Computed values

Nb$_2$WSi$_4$Ge$_2$ in C2, no. 5 by PET-OMAD-S (machine-learned potential) → cell volume V (Z = 2) 260.9 Å³, volume per atom 14.50 Å³
rock-salt AgCl by PBEsol → cell volume (8 atoms) 161.4 Å³
ZnGa$_2$As$_2$ in P$\bar{3}$m1, no. 164 by r2SCAN+rVV10 → volume of the conventional unit cell (40 atoms) 854.0 Å³, volume per atom 21.35 Å³
BaSrS$_2$ in R$\bar{3}$m, no. 166 by r2SCANh → cell volume V (hexagonal axes) 362.4 Å³, number of atoms in the cell 12, volume per atom 30.20 Å³